First-principles data

compound & space group & functional & remark & enthalpy of formation [eV/atom] \\
\hline
Sn3Hf & Pmma & DFT-r2SCAN & - & -0.10 \\
Au5PtCa6 & Cmmm & DFT-r2SCAN & - & -0.84 \\
AlGaPb2S5 & Cmc21 & DFT-r2SCAN & - & -0.86 \\
Co3CdN & Pm-3m & PET-OMat-S (machine-learned potential) & - & 0.00 \\
Pt2NiCoSe8 & P1 & DFT-PBEsol & doubtful: it includes the strain energy of another functional's geometry & -0.33 \\
Zn2BeMg2Te5 & I-4m2 & DFT-r2SCAN & - & -0.71 \\
Zn2HgCaO4 & I-42m & DFT-r2SCAN & - & -1.61 \\
Mn3Cu3S8 & R-3m & DFT-r2SCAN & - & -0.63 \\
Cu4MgY & F-43m & DFT-r2SCAN & - & -0.22 \\
AlSF & P3m1 & DFT-r2SCAN & - & -2.22 \\
Al3AgLa2CaGe2 & Amm2 & MS-PBEl & - & -0.59 \\
AlNiCe & P-62m & DFT-r2SCAN & - & -0.55 \\
lithium lead iodide & P21/m & r2SCAN+rVV10 & - & -0.97 \\
Sn2MgSrO6 & R3 & MACE-MPA-0 (machine-learned potential) & - & -2.27 \\
Ga12PtY4 & Im-3m & DFT-r2SCAN & - & -0.67 \\
Sn2SiC3 & Imm2 & DFT-r2SCAN & - & 0.41 \\
AlAsS4 & P-42c & r2SCAN+rVV10 & - & -0.51 \\
Mg3TeSe2 & Cmc21 & DFT-r2SCAN & - & -1.33 \\
InZrSc2 & P4/mmm & PET-OMAD-S (machine-learned potential) & doubtful: it relaxed to a cell whose proportions differ from the given one's by over 8% & -0.26 \\
TiReB2 & Amm2 & RPA@r2SCAN & - & -0.70 \\
Mn6RuRh & P4/mmm & DFT-r2SCAN & - & -0.24 \\
U2CeRb2S6 & C2/m & r2SCAN+rVV10 & - & -1.91 \\
W3MoSe6Te2 & Pmm2 & DFT (LDA) & doubtful: it includes the strain energy of another functional's geometry & -0.49 \\
Cd2Hf4N & Fd-3m & r2SCAN+rVV10 & - & -0.53 \\